ScAgGe (space group P-62m) / r²SCAN + SOC (remark: The undoped crystal's own electrons and holes change the coefficient by 10 μV/K or more up to 10²⁰ per cm³ at 300 K, up to 10²¹ at 600 K and up to 10²¹ at 900 K, and the second set's often at heavier doping and lower temperature too. Those values, of which some even have their sign reversed, hang on the overlap, and on giving electrons and holes the same relaxation time. r2SCAN can close a real gap. HSE06 gives these bands no gap) / intrinsic carrier concentration at 300 K: 2.7e+20 cm⁻³ / intrinsic carrier concentration at 600 K: 3.8e+20 cm⁻³ / intrinsic carrier concentration at 900 K: 5.1e+20 cm⁻³
orthorhombic Ta2NiSe5 / HSE06 + SOC / intrinsic carrier concentration at 300 K: 1.2e+20 cm⁻³ / intrinsic carrier concentration at 600 K: 2.1e+20 cm⁻³ / intrinsic carrier concentration at 900 K: 2.9e+20 cm⁻³
Ba3Al2P4 (space group C2/c) / r²SCAN + SOC / intrinsic carrier concentration at 900 K: 3.1e+16 cm⁻³
BaCdSb2 (space group I4/mmm) / r²SCAN + SOC (remark: The undoped crystal's own electrons and holes change the coefficient by 10 μV/K or more up to 10²⁰ per cm³ at 300 K, up to 10²¹ at 600 K and up to 10²¹ at 900 K, and the second set's often at heavier doping and lower temperature too. Those values, of which some even have their sign reversed, hang on the overlap, and on giving electrons and holes the same relaxation time. r2SCAN can close a real gap) / intrinsic carrier concentration at 300 K: 1.1e+20 cm⁻³ / intrinsic carrier concentration at 600 K: 2e+20 cm⁻³ / intrinsic carrier concentration at 900 K: 2.9e+20 cm⁻³
ordered In0.875Al0.125Sb (space group F-43m) / r²SCAN + SOC (remark: The undoped crystal's own electrons and holes change the coefficient by 10 μV/K or more up to 10¹⁸ per cm³ at 300 K, up to 10¹⁹ at 600 K and up to 10¹⁹ at 900 K, and the second set's often at heavier doping and lower temperature too. Those values, of which some even have their sign reversed, hang on the gap, and on giving electrons and holes the same relaxation time. r2SCAN usually makes a gap too narrow. HSE06 gives these bands a gap of 0.38 eV) / intrinsic carrier concentration at 300 K: 5.6e+16 cm⁻³ / intrinsic carrier concentration at 600 K: 6.2e+17 cm⁻³ / intrinsic carrier concentration at 900 K: 2.4e+18 cm⁻³
LaInOSe2 (space group P4/nmm) / r²SCAN + SOC (remark: The undoped crystal's own electrons and holes change the coefficient by 10 μV/K or more up to 10¹⁸ per cm³ at 900 K, and the second set's often at heavier doping and lower temperature too. Those values hang on the gap, and on giving electrons and holes the same relaxation time. r2SCAN usually makes a gap too narrow. HSE06 gives these bands a gap of 1.59 eV) / intrinsic carrier concentration at 600 K: 3.6e+15 cm⁻³ / intrinsic carrier concentration at 900 K: 2.2e+17 cm⁻³
LaSiP3 (space group P21/c) / r²SCAN + SOC (remark: The undoped crystal's own electrons and holes change the coefficient by 10 μV/K or more up to 10¹⁸ per cm³ at 900 K, and the second set's often at heavier doping and lower temperature too. Those values hang on the gap, and on giving electrons and holes the same relaxation time. r2SCAN usually makes a gap too narrow. HSE06 gives these bands a gap of 1.27 eV) / intrinsic carrier concentration at 600 K: 1.1e+16 cm⁻³ / intrinsic carrier concentration at 900 K: 5.6e+17 cm⁻³
Y2Cl3 (space group C2/m) / r²SCAN + SOC (remark: The undoped crystal's own electrons and holes change the coefficient by 10 μV/K or more up to 10¹⁸ per cm³ at 600 K and up to 10²⁰ at 900 K, and the second set's often at heavier doping and lower temperature too. Those values, of which some even have their sign reversed, hang on the gap, and on giving electrons and holes the same relaxation time. r2SCAN usually makes a gap too narrow. HSE06 gives these bands a gap of 1.22 eV) / intrinsic carrier concentration at 600 K: 2.1e+17 cm⁻³ / intrinsic carrier concentration at 900 K: 6e+18 cm⁻³
Se2S (space group P21) / r²SCAN + SOC / intrinsic carrier concentration at 900 K: 1.6e+16 cm⁻³
ordered MoSe0.5S1.5 (space group P-6m2) / r²SCAN + SOC (remark: The undoped crystal's own electrons and holes change the coefficient by 10 μV/K or more up to 10¹⁹ per cm³ at 900 K, and the second set's often at heavier doping and lower temperature too. Those values hang on the gap, and on giving electrons and holes the same relaxation time. r2SCAN usually makes a gap too narrow) / intrinsic carrier concentration at 600 K: 3.9e+16 cm⁻³ / intrinsic carrier concentration at 900 K: 1.2e+18 cm⁻³
KCuZrS3 (space group Cmcm) / r²SCAN + SOC (remark: The undoped crystal's own electrons and holes change the coefficient by 10 μV/K or more up to 10¹⁹ per cm³ at 900 K, and the second set's often at heavier doping and lower temperature too. Those values hang on the gap, and on giving electrons and holes the same relaxation time. r2SCAN usually makes a gap too narrow. HSE06 gives these bands a gap of 1.49 eV) / intrinsic carrier concentration at 600 K: 5.4e+16 cm⁻³ / intrinsic carrier concentration at 900 K: 1.5e+18 cm⁻³
MgSnN2 (space group Pna21) / r²SCAN + SOC / intrinsic carrier concentration at 900 K: 3e+15 cm⁻³
Ba2Si (space group Pnma) / HSE06 + SOC / intrinsic carrier concentration at 300 K: 1.4e+16 cm⁻³ / intrinsic carrier concentration at 600 K: 1.1e+18 cm⁻³ / intrinsic carrier concentration at 900 K: 7.2e+18 cm⁻³
RhSbP (space group P21/c) / HSE06 + SOC / intrinsic carrier concentration at 600 K: 8.8e+16 cm⁻³ / intrinsic carrier concentration at 900 K: 2.2e+18 cm⁻³
ordered Sn0.5Ge0.5Te (space group Pnma) / HSE06 + SOC / intrinsic carrier concentration at 300 K: 2.7e+15 cm⁻³ / intrinsic carrier concentration at 600 K: 7e+17 cm⁻³ / intrinsic carrier concentration at 900 K: 6e+18 cm⁻³
Ag3SbSe4 (space group I-42m) / HSE06 + SOC / intrinsic carrier concentration at 300 K: 5.6e+14 cm⁻³ / intrinsic carrier concentration at 600 K: 1.6e+17 cm⁻³ / intrinsic carrier concentration at 900 K: 1.6e+18 cm⁻³
BaCu2P4 (space group Fddd) / HSE06 + SOC / intrinsic carrier concentration at 300 K: 7.9e+19 cm⁻³ / intrinsic carrier concentration at 600 K: 1e+20 cm⁻³ / intrinsic carrier concentration at 900 K: 1.4e+20 cm⁻³
MgHg2S3 (space group Imm2) / HSE06 + SOC / intrinsic carrier concentration at 900 K: 2.6e+15 cm⁻³
La3BiTe3 (space group R-3) / HSE06 + SOC / intrinsic carrier concentration at 300 K: 1.2e+15 cm⁻³ / intrinsic carrier concentration at 600 K: 5e+17 cm⁻³ / intrinsic carrier concentration at 900 K: 5.7e+18 cm⁻³
Li4SrN2 (space group I41/amd) / r²SCAN + SOC (remark: The undoped crystal's own electrons and holes change the coefficient by 10 μV/K or more up to 10¹⁸ per cm³ at 900 K, and the second set's often at heavier doping and lower temperature too. Those values hang on the gap, and on giving electrons and holes the same relaxation time. r2SCAN usually makes a gap too narrow. HSE06 gives these bands a gap of 1.83 eV) / intrinsic carrier concentration at 900 K: 4.7e+16 cm⁻³
Ru2NbAl (space group Fm-3m) / HSE06 + SOC / intrinsic carrier concentration at 300 K: 2e+17 cm⁻³ / intrinsic carrier concentration at 600 K: 4.2e+18 cm⁻³ / intrinsic carrier concentration at 900 K: 1.6e+19 cm⁻³
TeS (space group P1) / HSE06 + SOC / intrinsic carrier concentration at 600 K: 1.4e+14 cm⁻³ / intrinsic carrier concentration at 900 K: 2.5e+16 cm⁻³
Lu2Ta2O7 (space group Fd-3m) / HSE06 + SOC / intrinsic carrier concentration at 300 K: 5.6e+19 cm⁻³ / intrinsic carrier concentration at 600 K: 1.2e+20 cm⁻³ / intrinsic carrier concentration at 900 K: 2.1e+20 cm⁻³
Ag2HgGeTe2Se2 (space group C2) / HSE06 + SOC / intrinsic carrier concentration at 300 K: 3.5e+14 cm⁻³ / intrinsic carrier concentration at 600 K: 1.1e+17 cm⁻³ / intrinsic carrier concentration at 900 K: 1.1e+18 cm⁻³